First-principles data

## Mg17YBa in R3m
DFT-r2SCAN results
ρλ product along the least favorable axis: 25.4 ×10⁻¹⁶ Ω m²

## lanthanum impurity on the Si site at an abrupt Si(110)/SiO2 interface, areal density 1.59 × 10¹⁴ cm⁻²
DFT-r2SCAN results
remark: an idealized interface; this method failed its lab check
E_seg (from bulk Si): -2.99 eV